PBEsol+DMFT gives monoclinic Ti3PdNi3P4 (Pm) a Sommerfeld coefficient γ of 8.15 mJ/(mol K²).
PBEsol+DMFT gives TiAl5 (C2/m) a Sommerfeld coefficient γ of 12.018 mJ/(mol K²).
PBEsol+DMFT predicts that the (110) surface of orthorhombic Pt3Ni (Pmmm) (film 6.6 angstroms in thickness) has a Sommerfeld coefficient γ of 42.56 mJ/(mol K²).
PBEsol+DMFT predicts that the (0001) surface of rhombohedral Sc4Ir2Rh (R-3m) (film 14.6 angstroms in thickness) has a Sommerfeld coefficient γ of 10.115 mJ/(mol K²).
PBEsol+DMFT predicts that MgRuAgIn (P-42m) has a Sommerfeld coefficient γ of 4.412 mJ/(mol K²).
PBEsol+DMFT gives monoclinic TiTaSi2 (P2/m) a Sommerfeld coefficient γ of 7.336 mJ/(mol K²).
PBEsol+DMFT gives delta-Al3Ni2 a Sommerfeld coefficient γ of 3.355 mJ/(mol K²).
PBEsol+DMFT predicts that orthorhombic Y4Co3Zn (Pmm2) (under biaxial strain of +1% in the (010) plane) has a Sommerfeld coefficient γ of 38.464 mJ/(mol K²).